Simulation summary

At the DFT (r2SCAN) level, GaAlO2 (space group R-3m) shows a net magnetic moment of 0.00 μB/formula unit.
According to DFT (r2SCAN), Hf<sub>3</sub>Sn (space group Pm-3n) has a magnetic moment of 0.00 μB/formula unit.
According to DFT (PBE), Li<sub>2</sub>YGa (space group Pmma) has a magnetic moment of 0.00 μB/formula unit.
At the DFT (r2SCAN) level, CaCuFeF<sub>6</sub> (space group P-31c) shows a total magnetic moment per formula unit of 0.00 μB.
At the r2SCAN+rVV10 level, LuBiO3 (space group Ccc2) shows a total spin moment per formula unit of 0.00 μB.
According to HSE06+D3, Eu<sub>2</sub>ZnGe<sub>2</sub>OS<sub>6</sub> (space group P-42<sub>1</sub>m) has a total magnetic moment per formula unit of 14.00 μB.
According to PBEsol+SOC, Mg<sub>2</sub>Co<sub>4</sub>As<sub>3</sub>P (space group Amm2) (remark: another spin order may be lower) has a net magnetic moment of 1.76 μB/formula unit.
At the DFT (r2SCAN) level, CsLaP<sub>4</sub>O<sub>12</sub> (space group P2<sub>1</sub>) shows a net magnetic moment of 0.00 μB/formula unit.